Simulation summary

Within DFT-HSE06, CsKInBi (R3m) (P = 1 GPa) is found to have a calculated E_g of 0.70 eV.